compound  symmetry  case  method  remark  result
Y-Rh-Sn compound Y2Rh2Sn3  C2/m, No. 12  -  r²SCAN  metallic, and in good metals electrons carry most of the heat  Pugh's ratio B/G 2.34; compressional wave velocity 4.57 km s⁻¹; transverse elastic wave velocity vt 2.38 km s⁻¹; average acoustic velocity 2.67 km s⁻¹; Debye temperature (ΘD) 285 K; minimal lattice thermal conductivity (k_min) 0.67 W m⁻¹ K⁻¹
film of tetragonal lead titanate (100) on hexagonal cadmium selenide (0001)A  -  -  r²SCAN+rVV10 with HSE06 band edges  -  valence band step from CdSe to PbTiO3 -0.81 eV; conduction band step from CdSe to PbTiO3 0.59 eV
epsilon-NiIn  P6/mmm, No. 191  -  r²SCAN  -  width of the hyperbolic region 0.00 eV; average imaginary part of the interband relative permittivity (800–2500 nm) 32
Ir-Ni compound Ir3Ni4  Imm2, No. 44  -  HSE06  -  average DOS within approximately ±0.2 eV of the Fermi level 0.464 states/eV per atom; spin polarization near EF -8.50 %; maximum site-projected spin moment 1.135 μ_B
double perovskite Ca2FeOsO6  P21/c  -  r²SCAN+U  -  vibrational free energy F_vib at T = 50 K 63 meV/atom; vibrational free energy F_vib at T = 100 K 62 meV/atom; vibrational free energy F_vib at T = 200 K 53 meV/atom; vibrational free energy F_vib at T = 298 K 37 meV/atom; vibrational free energy F_vib at T = 600 K -50 meV/atom; vibrational free energy F_vib at T = 1000 K -221 meV/atom
Na2ZnAsH  P21/m  -  r²SCAN  -  electron effective mass mn* (density of states) 0.79 m_e; conduction band effective density of states Nc at 300 K 1.7e+19 per cm³; energy separation to the next conduction band 0.12 eV; effective hole mass 0.41 m_e; mh* (DOS) 1.7 m_e; effective valence band density of states (300 K) 5.6e+19 per cm³
Y2CS  R3m  -2.25% biaxial strain in the (11-20) plane  PBEsol on HSE06 bands + SOC  -  electron mobility (directional average, 300 K) 422.6 cm² V⁻¹ s⁻¹; average electron mobility in the strained plane at 300 K 388.6 cm² V⁻¹ s⁻¹; electron drift mobility at 300 K, perpendicular to the strain plane 490.5 cm² V⁻¹ s⁻¹; μh (300 K, perpendicular to the strained plane) 34.24 cm² V⁻¹ s⁻¹
RbKGeS3  C2/m  -  r²SCAN+rVV10  -  per-atom electron population of the occupied Rb(4p) states 6.0; occupied Rb 4p band center relative to the valence band maximum -9.82 eV; per-atom electron population of the occupied K(3p) states 6.0; occupied K 3p band center relative to the valence band maximum -12.64 eV; per-atom electron population of the occupied Ge(4s) states 1.2; occupied Ge 4s band center relative to the valence band maximum -9.53 eV
Ba2GeTe2Se2  P2_1/m, No. 11  Fe incorporated on the Ge sublattice (FeGe)  r²SCAN+rVV10 with HSE06 band edges  -  unpaired electron count at charge 0 4; unpaired electron count at charge -1 5
Sr3P14 (strontium phosphide)  P2_1/c, No. 14  at 300 K  r²SCAN  -  lattice thermal conductivity (kL) 0.56 W m⁻¹ K⁻¹; κL (isotopically pure) 0.56 W m⁻¹ K⁻¹; κL at 100 nm grain size 0.51 W m⁻¹ K⁻¹; lattice component of thermal diffusivity 0.37 mm²/s; constant-volume volumetric heat capacity ρc_v 1.51 MJ/(m³ K); heat-capacity-weighted anharmonic phonon linewidth as a percentage of frequency 3.0
FeTaTe4 (iron tantalum telluride)  C2/m, No. 12  -  r²SCAN+rVV10  -  shortest interlayer contact distance d_min 3.82 Å
α-La2W2O9  -  (100)-oriented surface, O-terminated, with La beneath  r²SCAN  -  computed band gap at the surface 3.47 eV
CdGa4P4S  R3m, No. 160  (11-20)-oriented surface, CdGa4P4S-terminated, with CdGa4P4S beneath  r²SCAN  -  surface relaxation Δz of the outer P atoms (relative to the slab center, outward positive) 0.16 Å; surface relaxation Δz of the outer Ga atoms (relative to the slab center, outward positive) -0.46 Å; surface relaxation Δz of the outer S atoms (relative to the slab center, outward positive) 0.39 Å; surface relaxation Δz of the outer Cd atoms (relative to the slab center, outward positive) -0.16 Å
Li4EuN2 (lithium europium nitride)  I4_1/amd, No. 141  -  r²SCAN  -  Eu-site Vzz -11.0 ×10²¹ V/m²; EFG asymmetry parameter η at the Eu site 0.00; absolute value of eQV_zz/h at the europium nucleus 240 MHz; highest zero-field quadrupole resonance frequency of the Eu nuclei 72.1 MHz; N-site Vzz -0.74 ×10²¹ V/m²; EFG asymmetry parameter η at the N site 0.59
As2SO6  P2_12_12, No. 18  -  r²SCAN and r²SCAN+rVV10  -  clamped-ion dielectric permittivity ε(∞) 3.28; lattice contribution to the permittivity ε_latt 6.33; refractive index 1.81; linear birefringence 0.188; sub-gap reflectivity R 0.083; αel 12.9 Å³ per formula unit
Fe-Co-Pt compound Fe9CoPt2  C2/m, No. 12  -  EAM (force field)  -  V/N 12 Å³/atom